First-principles data

1. rhombohedral Mo₂RuCo₃ (space group R3̄m): PET-OMat-S (machine-learned potential) (remark: without LO-TO splitting) top optical phonon 381 cm-1
2. rhombohedral ordered Ba₀.₅Sr₀.₅O (space group R3̄m): r2SCAN meta-GGA net moment 0.00 μB/atom
3. monoclinic VHf₂SSe₅ (space group Cm), in the unit cell of VPt₂SSe₅: PBEsol+DMFT largest lasting moment of a d shell in the paramagnet 1.217 μB, largest instantaneous moment of a d shell 2.055 μB, mass enhancement of the quasiparticles 1.954
4. monoclinic LiPb₂PdO₆ (space group P2₁/c): r2SCAN meta-GGA unscreened plasma energy of free electrons 2.11 eV, least unscreened plasma energy over polarisations 1.64 eV, lowest plasmon 18.91 eV, sunlight absorbed by an opaque piece 73 %, daylight through a 10 nm film 58 %, width of hyperbolic range 0.00 eV
5. tetragonal La₂Rh₄GeSb₃ (space group P4̄m2): r2SCAN meta-GGA shear modulus 42.0 GPa, Young's modulus 114 GPa, Poisson ratio 0.35, density 8.91 g/cm³, hydrostatic bulk modulus 127 GPa, universal anisotropy index 0.39
6. orthorhombic Ba₃In₂TeO₉ (space group Immm): HSE06 hybrid DFT calculated band gap 1.96 eV
7. Sr3Zn3Al (space group C2/m), (20-1) surface, ending in Sr over 2 Sr: r2SCAN meta-GGA surface energy 0.42 J/m2
8. monoclinic Sc₆SiP₂Te₃ (space group C2/m): r2SCAN meta-GGA mean interband ε2 from 800 to 2500 nm 5.2
9. orthorhombic Cu₃ZnAl₂ (space group Imma): r2SCAN meta-GGA bulk modulus 138 GPa
10. monoclinic ordered Mg₀.₂₅Zn₀.₇₅O (space group Cm): r²SCAN+rVV10 lattice thermal conductivity along a at 300 K by the Boltzmann equation in r2SCAN 26.51 W/(m K), lattice thermal conductivity along b at 300 K by the Boltzmann equation in r2SCAN 31.41 W/(m K), lattice thermal conductivity along c at 300 K by the Boltzmann equation in r2SCAN 25.63 W/(m K), free path beyond which half of the heat is carried at 300 K by the Boltzmann equation in r2SCAN 98.4 nm, mean lattice thermal conductivity with one isotope of each element at 300 K by the Boltzmann equation in r2SCAN 30.21 W/(m K), share of the heat-carrying phonons' scattering that is by four-phonon collisions at 300 K by the Boltzmann equation in r2SCAN 8.8 %
11. C15H15FN2OS (space group Cc): r²SCAN+rVV10 elastic constant (C11) 18.3 GPa, elastic constant (C12) 5.9 GPa, elastic constant (C13) 4.9 GPa, elastic constant (C22) 25.8 GPa, elastic constant (C23) 5.1 GPa, elastic constant (C33) 43.8 GPa
12. Y3Ni2IrIn3 (space group P-62m): r2SCAN meta-GGA states at the Fermi level 0.84 per eV per atom
13. Y2SbO2 (space group I4/mmm): r2SCAN meta-GGA states at the Fermi level per eV per atom of its element (Y 4d) 0.051, states at the Fermi level per eV per atom of its element (Sb 5s) 0.018, states at the Fermi level per eV per atom of its element (Sb 5p) 0.47, states at the Fermi level per eV per atom of its element (O 2p) 0.011
14. Pd2PtAg (space group Cmmm): r2SCAN meta-GGA interband ε2 (3 eV) 9.1, interband ε2 (5 eV) 5.1
15. rhombohedral Li₂TlScCl₆ (space group R3̄): HSE06 hybrid DFT calculated band gap 4.81 eV
16. orthorhombic NbCr₂Si (space group Ama2): PET-OMat-S (machine-learned potential) lowest optical phonon at the zone centre (negative if imaginary) 159.4 cm⁻¹
17. hexagonal ZrPtAl (space group P6̄2c): r2SCAN meta-GGA states at Fermi level with spin-orbit coupling 0.47 per eV per atom, cohesive energy with spin-orbit coupling 5.92 eV/atom
18. trigonal WMo₂N₆ (space group P3m1): r2SCAN meta-GGA bulk modulus 359 GPa
19. MgSc2NbN4 (space group P2/m): r2SCAN meta-GGA mean Bader charge (Mg) 1.72 e, mean Bader charge (Sc) 1.84 e, mean Bader charge (Nb) 2.21 e, mean Bader charge (N) -1.90 e
20. PuOs2 (space group P63/mmc): r2SCAN meta-GGA mean Bader charge (Pu) 1.31 e, mean Bader charge (Os) -0.66 e
21. orthorhombic SnSi₄C (space group Imm2), 12 GPa: WC density of states within about 0.2 eV of the Fermi level 0.218 states/eV per atom
22. BaNiF6 (space group R-3m): r²SCAN+U volume 13.7 Å³/atom
23. monoclinic ordered HfS₀.₅Se₁.₅ (space group C2/m): rVV10 lattice constant a 13.88 Å, lattice constant b 3.763 Å, lattice constant c 13.02 Å, density 6.889 g/cm³, mean distance to the nearest neighbour 2.644 Å, β of the conventional cell 117.5 °
24. Sc3Rh2Zn (space group P4/mmm): r2SCAN meta-GGA field gradient Vzz (Rh) -1.04 ×10²¹ V/m², field gradient's asymmetry (Rh) 0.00, field gradient Vzz (Zn) 1.71 ×10²¹ V/m², field gradient's asymmetry (Zn) 0.00, quadrupole coupling size (Zn) 5.06 MHz, highest NQR line (Zn) 1.52 MHz